monoclinic niobium oxide (NbO2) (#14); r²SCAN; bulk over shear modulus 2.09; longitudinal sound speed 7.01 km/s; transverse sound speed 3.79 km/s; mean sound speed 4.23 km/s; Debye temperature 548 K; minimum lattice thermal conductivity 1.5 W/(m K) [experiment: NbO2 (low-temperature phase (distorted rutile), I41/a): Debye temperature 596 K (from elastic constants); NbO2 (tetragonal, I41/a): longitudinal speed of sound 7.877 km/s (298 K, Hill average from single-crystal constants, ultrasonic pulse), transverse speed of sound 4.069 km/s (298 K, Hill average from single-crystal constants, ultrasonic pulse)]
tetragonal iron palladium antimonide (FePd6Sb) (#123); r²SCAN (remark: metallic, and in good metals electrons carry most of the heat); bulk over shear modulus 2.96; longitudinal sound speed 4.77 km/s; transverse sound speed 2.30 km/s; mean sound speed 2.59 km/s; Debye temperature 310 K; minimum lattice thermal conductivity 0.85 W/(m K)
tetragonal Mg-In-Ga compound MgIn5Ga (#123); r²SCAN (remark: metallic, and in good metals electrons carry most of the heat); bulk over shear modulus 6.34; longitudinal sound speed 2.87 km/s; transverse sound speed 1.04 km/s; mean sound speed 1.18 km/s; Debye temperature 120 K; minimum lattice thermal conductivity 0.32 W/(m K)
IrPtAl2 (Cmmm); r²SCAN (remark: metallic, and in good metals electrons carry most of the heat); bulk over shear modulus 2.21; longitudinal sound speed 5.28 km/s; transverse sound speed 2.81 km/s; mean sound speed 3.13 km/s; Debye temperature 388 K; minimum lattice thermal conductivity 1.0 W/(m K)